DFT results

When Sr8P5Te in I-4 is calculated with r2SCAN+rVV10, the electrons per atom (filled shells, P 3p) is 4.9, the band centre from the Fermi level (filled shells, P 3p) is -0.79 eV, the electrons per atom (filled shells, Te 5s) is 1.8, the band centre from the Fermi level (filled shells, Te 5s) is -10.60 eV, the electrons per atom (filled shells, Te 5p) is 5.3 and the band centre from the Fermi level (filled shells, Te 5p) is -2.31 eV.